Task: estimate the r2SCAN result for Mg₃MoN₄ [Pmn2₁, #31].
Answer: shear modulus of elasticity 59.5 GPa, Young's modulus 154 GPa, Poisson's ratio 0.30, volumetric mass density 3.65 g cm⁻³, inverse volume compressibility 126 GPa and universal anisotropy 0.22

Q: What does r2SCAN give for Ni3PtZn4 [P4/mmm]?
A: The shear modulus of elasticity is 69 GPa and the Young's modulus is 184 GPa.

Q: What does r2SCAN give for Nb2CS MAX phase [P63/mmc]?
A: The shear modulus of elasticity is 98.1 GPa, the Young's modulus is 252 GPa, the Poisson's ratio is 0.29, the volumetric mass density is 6.91 g cm⁻³, the inverse volume compressibility is 195 GPa and the universal anisotropy is 0.23.

Task: estimate the r2SCAN result for NaHF₂ (sodium hydrogen difluoride) [Pnnm, #58].
Answer: shear modulus of elasticity 15.2 GPa, Young's modulus 40.1 GPa, Poisson's ratio 0.32, volumetric mass density 2.37 g cm⁻³, inverse volume compressibility 36.2 GPa and universal anisotropy 0.59
In experiments on NaHF2 (R-3m), the density is 2.14 g/cm³.

Task: estimate the r2SCAN result for V₆Fe₇ [R3̄m, #166].
Answer: shear modulus of elasticity 88.9 GPa, Young's modulus 224 GPa, Poisson's ratio 0.26, volumetric mass density 7.22 g cm⁻³, inverse volume compressibility 156 GPa and universal anisotropy 0.49

Task: estimate the r2SCAN result for alpha-lithium nitridovanadate.
Answer: shear modulus of elasticity 68.6 GPa, Young's modulus 161 GPa, Poisson's ratio 0.18, volumetric mass density 2.37 g cm⁻³, inverse volume compressibility 83.2 GPa and universal anisotropy 0.98
When Li7VN4 (fluorite superstructure, P-43n) is measured, the density is 2.33 g/cm³ (X-ray diffraction).

Task: estimate the r2SCAN result for IrPtZn₂ [P4/mmm, #123].
Answer: shear modulus of elasticity 79.9 GPa, Young's modulus 213 GPa, Poisson's ratio 0.34, volumetric mass density 15.6 g cm⁻³, inverse volume compressibility 215 GPa and universal anisotropy 1.2

Q: What does r2SCAN give for CaGe [Cmcm, #63]?
A: The shear modulus of elasticity is 38.4 GPa, the Young's modulus is 92.0 GPa, the Poisson's ratio is 0.20, the volumetric mass density is 3.79 g cm⁻³, the inverse volume compressibility is 50.3 GPa and the universal anisotropy is 0.15.